Computed values

formula & symmetry & method & magnetic moment [μB/formula unit] \\
\hline
CuZn4AsTe3 & No. 186 & HSE06+D3 & 0.00 \\